DFT results

* tetragonal CaCuAsN (space group P4/nmm): PET-OMat-S (machine-learned potential) bulk elastic modulus 85 GPa